{"compound": "orthorhombic Ir3Rh3Sc2", "space_group": "Pmmm", "method": "r²SCAN", "NN Ir–Ir separation [Å]": 2.75, "first-neighbor distance r(Sc–Rh) [Å]": 2.75, "first-neighbor distance r(Rh–Ir) [Å]": 2.76}
{"compound": "orthorhombic lithium metagermanate", "space_group": "Cmc2_1", "system": "N_O defect, site 4a at 0 0.37 0.86", "method": "r²SCAN with HSE06 band edges", "remark": "further charges may be stable", "zero-phonon line for electron capture in charge state 0 [eV]": 3.23, "⟨ħω⟩ (e⁻ capture, initial q = 0) [meV]": 68, "vertical emission energy for radiative electron capture by the 0 state [eV]": 1.99}